Simulation summary

intermetallic Au3Bi in P6_3/mmc, hexagonal; DFT-r2SCAN; energy above hull 80 meV/atom; cohesive energy 3.06 eV/atom; states at Fermi level 0.29 per eV per atom; unenhanced Sommerfeld coefficient 2.76 mJ/(mol K²); density 15.89 g/cm³; formation energy with spin-orbit coupling 0.139 eV/atom
intermetallic Rh2WGa in P4/mmm, tetragonal; DFT-r2SCAN; energy above hull 15 meV/atom; cohesive energy 5.87 eV/atom; states at Fermi level 0.34 per eV per atom; unenhanced Sommerfeld coefficient 3.20 mJ/(mol K²); density 13.59 g/cm³; formation energy with spin-orbit coupling -0.439 eV/atom
Tl2NiBr6 (thallium nickel bromide) in Fm-3m, cubic; r2SCAN+U+rVV10; energy above hull 143 meV/atom; states at Fermi level 0.52 per eV per atom; unenhanced Sommerfeld coefficient 11.07 mJ/(mol K²); density 6.29 g/cm³; formation energy with spin-orbit coupling -0.518 eV/atom
intermetallic La3PdIn11 in P4/mmm, tetragonal; DFT-r2SCAN; energy above hull 1 meV/atom; cohesive energy 3.40 eV/atom; states at Fermi level 0.44 per eV per atom; unenhanced Sommerfeld coefficient 15.6 mJ/(mol K²); density 7.62 g/cm³
intermetallic MgTiCu4Zn2 in P4/mmm, tetragonal; DFT-r2SCAN; energy above hull 55 meV/atom; cohesive energy 3.24 eV/atom; states at Fermi level 0.42 per eV per atom; unenhanced Sommerfeld coefficient 7.84 mJ/(mol K²); density 7.10 g/cm³
intermetallic Cr4Mn in I4/m, tetragonal; DFT-r2SCAN; energy above hull 35 meV/atom; cohesive energy 3.40 eV/atom; states at Fermi level 0.58 per eV per atom; unenhanced Sommerfeld coefficient 6.85 mJ/(mol K²); density 6.50 g/cm³
intermetallic Sc6Ni5Cu in Cmmm, orthorhombic; DFT-r2SCAN; energy above hull 3 meV/atom; cohesive energy 4.71 eV/atom; states at Fermi level 0.66 per eV per atom; unenhanced Sommerfeld coefficient 18.7 mJ/(mol K²); density 5.49 g/cm³
Tl3BiTe (thallium bismuth telluride) in P2_1/m, monoclinic; r2SCAN+rVV10; energy above hull 33 meV/atom; cohesive energy 2.60 eV/atom; states at Fermi level 0.06 per eV per atom; unenhanced Sommerfeld coefficient 0.70 mJ/(mol K²); density 9.31 g/cm³; formation energy with spin-orbit coupling -0.148 eV/atom